DFT results

RbLiMoO4 (I-4) was studied in AM05, where its ΔHf equals -2.20 eV/atom.

Within r2SCAN, Nb4VMo5 (P4/mmm) is found to have a dNN(V–Mo) of 2.71 Å and a dNN(Nb–Mo) of 2.77 Å.